- orthorhombic CuPdSbS₃ [P2₁2₁2₁], V_Sb: r2SCAN with HSE06 band edges (remark: further charges may be stable) number of singly occupied orbitals in the +1 charge state 0.00, number of singly occupied orbitals in the -2 charge state 1, number of singly occupied orbitals in the -3 charge state 0.00
- tetragonal Ca₃Al₂O₆ [I4/mmm], F_O, Wyckoff site 8g, x = 0, y = 0.5, z = 0.08: r2SCAN with HSE06 band edges number of singly occupied orbitals in the +1 charge state 0.00, number of singly occupied orbitals in the 0 charge state 1, number of singly occupied orbitals in the -1 charge state 0.00
- CuAuSe4 [P21/m], Sb on Se's site, site 4f at 0.1 0.5 0.31: r2SCAN with HSE06 band edges number of singly occupied orbitals in the 0 charge state 1, number of singly occupied orbitals in the -1 charge state 0.00
- Aurivillius-phase Bi₂W₂O₉ [Pbcn], Wᵢ: r2SCAN with HSE06 band edges (remark: further charges may be stable) number of singly occupied orbitals in the +6 charge state 0.00, number of singly occupied orbitals in the +5 charge state 1, number of singly occupied orbitals in the +4 charge state 0.00, number of singly occupied orbitals in the +3 charge state 1, number of singly occupied orbitals in the +2 charge state 2, number of singly occupied orbitals in the +1 charge state 1
- trigonal InSiSe₃ [P3̄1m], V_Si: r2SCAN+rVV10 with HSE06 band edges (remark: further charges may be stable) number of singly occupied orbitals in the +2 charge state 0.00, number of singly occupied orbitals in the +1 charge state 1, number of singly occupied orbitals in the 0 charge state 0.00, number of singly occupied orbitals in the -2 charge state 0.00
- monoclinic Ca₂HfZrO₆ [P2₁/c], Nb_Hf: r2SCAN with HSE06 band edges (remark: further charges may be stable) number of singly occupied orbitals in the +1 charge state 0.00, number of singly occupied orbitals in the 0 charge state 1, number of singly occupied orbitals in the -1 charge state 2, number of singly occupied orbitals in the -2 charge state 3
- monoclinic Se₂S [C2], N_S: r2SCAN+rVV10 with HSE06 band edges number of singly occupied orbitals in the +1 charge state 0.00, number of singly occupied orbitals in the 0 charge state 1, number of singly occupied orbitals in the -1 charge state 0.00
- 4M-YSeF, N_Se, reduced coordinates (0.59, 0.25, 0.77), position 2e: r2SCAN with HSE06 band edges number of singly occupied orbitals in the +1 charge state 0.00, number of singly occupied orbitals in the 0 charge state 1, number of singly occupied orbitals in the -1 charge state 0.00